Simulation summary

When the La(Al)–Si(Al) pair in alpha-aluminum(III) oxide is calculated with r²SCAN, the relative energy of the most stable configuration found at 3.85 Å separation (q = +1, closest pair set to zero) is 0.39 eV. We ran r²SCAN on the F(O)–Li(Zn) pair in wurtzite zinc monoxide and found that its relative energy of the most stable configuration found at 3.23 Å separation (q = 0, closest pair set to zero) is 0.41 eV, its relative energy of the most stable configuration found at 3.79 Å separation (q = 0, closest pair set to zero) is 0.45 eV and its relative energy of the most stable configuration found at 4.57 Å separation (q = 0, closest pair set to zero) is 0.47 eV.